Calculated properties

crystal, symmetry, theory, result
triclinic Fe2O24P6Ti3V, P1, r2SCAN+U, Vzz at the V nucleus 6.85 ×10²¹ V/m²; asymmetry parameter of the electric field gradient at V 0.85; V quadrupolar coupling constant CQ (absolute value) 8.61 MHz; highest-frequency V NQR line 1.70 MHz
orthorhombic Ba-Pd-Cu compound Ba4PdCu3, Pmm2, r2SCAN, Vzz at the Pd nucleus 6.89 ×10²¹ V/m²; asymmetry parameter of the electric field gradient at Pd 0.61; Pd quadrupolar coupling constant CQ (absolute value) 110 MHz; highest-frequency Pd NQR line 31.1 MHz
monoclinic C2H6O2N4, P21/c, r2SCAN+rVV10, Vzz at the C nucleus 2.71 ×10²¹ V/m²; asymmetry parameter of the electric field gradient at C 0.38; Vzz at the O nucleus -13.1 ×10²¹ V/m²; asymmetry parameter of the electric field gradient at O 0.63; O quadrupolar coupling constant CQ (absolute value) 8.13 MHz; highest-frequency O NQR line 2.29 MHz
La3PdPt2Sn3, P-62m, r2SCAN, Vzz at the La nucleus -5.02 ×10²¹ V/m²; La quadrupolar coupling constant CQ (absolute value) 25.0 MHz; highest-frequency La NQR line 5.32 MHz; Vzz at the Pd nucleus 1.07 ×10²¹ V/m²; asymmetry parameter of the electric field gradient at Pd 0.00
orthorhombic MgI2·H2O, Pnma, r2SCAN+rVV10, Vzz at the Mg nucleus -1.49 ×10²¹ V/m²; asymmetry parameter of the electric field gradient at Mg 0.11; Mg quadrupolar coupling constant CQ (absolute value) 7.17 MHz; highest-frequency Mg NQR line 2.14 MHz; Vzz at the O nucleus -16.1 ×10²¹ V/m²; asymmetry parameter of the electric field gradient at O 0.64
tetragonal Ni-Au-Sn compound NiAu2Sn2, I41/amd, r2SCAN, Vzz at the Ni nucleus 1.15 ×10²¹ V/m²; asymmetry parameter of the electric field gradient at Ni 0.00; Ni quadrupolar coupling constant CQ (absolute value) 4.50 MHz; highest-frequency Ni NQR line 2.25 MHz; Vzz at the Sn nucleus -19.7 ×10²¹ V/m²; asymmetry parameter of the electric field gradient at Sn 0.24
tetragonal Li-Hf-Pd compound LiHfPd6, P4/mmm, r2SCAN, Vzz at the Li nucleus 0.03 ×10²¹ V/m²; Vzz at the Hf nucleus -3.43 ×10²¹ V/m²; asymmetry parameter of the electric field gradient at Hf 0.00; Hf quadrupolar coupling constant CQ (absolute value) 280 MHz; highest-frequency Hf NQR line 60.0 MHz
orthorhombic CaAgGe2 (calcium silver germanide), Pnma, r2SCAN, Vzz at the Ca nucleus -0.50 ×10²¹ V/m²; asymmetry parameter of the electric field gradient at Ca 0.38; Ca quadrupolar coupling constant CQ (absolute value) 0.498 MHz; highest-frequency Ca NQR line 0.105 MHz; Vzz at the Ag nucleus 3.40 ×10²¹ V/m²; asymmetry parameter of the electric field gradient at Ag 0.41
orthorhombic Hf(SO4)2·4H2O, Fddd, r2SCAN+rVV10, Vzz at the Hf nucleus 14.9 ×10²¹ V/m²; asymmetry parameter of the electric field gradient at Hf 0.68; Hf quadrupolar coupling constant CQ (absolute value) 1214 MHz; highest-frequency Hf NQR line 247 MHz; Vzz at the S nucleus -1.64 ×10²¹ V/m²; asymmetry parameter of the electric field gradient at S 0.37
tetragonal TiVMnN (titanium vanadium manganese nitride), I4mm, r2SCAN, Vzz at the N nucleus -0.16 ×10²¹ V/m²; asymmetry parameter of the electric field gradient at N 0.00; N quadrupolar coupling constant CQ (absolute value) 0.081 MHz; highest-frequency N NQR line 0.061 MHz
La2AuSn, Amm2, r2SCAN, Vzz at the Sn nucleus -8.99 ×10²¹ V/m²; asymmetry parameter of the electric field gradient at Sn 0.71
TlUOBr4, C2/m, r2SCAN+rVV10, Vzz at the Tl nucleus -1.22 ×10²¹ V/m²; asymmetry parameter of the electric field gradient at Tl 0.41; Vzz at the O nucleus 2.36 ×10²¹ V/m²; asymmetry parameter of the electric field gradient at O 0.12; O quadrupolar coupling constant CQ (absolute value) 1.46 MHz; highest-frequency O NQR line 0.437 MHz
tetragonal BaMg2Ge (barium magnesium germanide), P4/nmm, r2SCAN, Vzz at the Ba nucleus 9.18 ×10²¹ V/m²; asymmetry parameter of the electric field gradient at Ba 0.00; Ba quadrupolar coupling constant CQ (absolute value) 52.4 MHz; highest-frequency Ba NQR line 26.2 MHz; Vzz at the Ge nucleus 7.28 ×10²¹ V/m²; asymmetry parameter of the electric field gradient at Ge 0.00
monoclinic C21H15ClO, Cc, r2SCAN+rVV10, Vzz at the O nucleus -17.4 ×10²¹ V/m²; asymmetry parameter of the electric field gradient at O 0.16; O quadrupolar coupling constant CQ (absolute value) 10.8 MHz; highest-frequency O NQR line 3.22 MHz; Vzz at the Cl nucleus 34.3 ×10²¹ V/m²; asymmetry parameter of the electric field gradient at Cl 0.14
monoclinic Tl2Hg2PdCl8 (thallium mercury palladium chloride), C2/m, r2SCAN+rVV10, Vzz at the Tl nucleus -4.06 ×10²¹ V/m²
orthorhombic Mg-Pd-Ga compound MgPdGa4, Cmcm, r2SCAN, Vzz at the Mg nucleus 1.96 ×10²¹ V/m²; asymmetry parameter of the electric field gradient at Mg 0.45; Mg quadrupolar coupling constant CQ (absolute value) 9.43 MHz; highest-frequency Mg NQR line 2.73 MHz; Vzz at the Pd nucleus -0.57 ×10²¹ V/m²; asymmetry parameter of the electric field gradient at Pd 0.50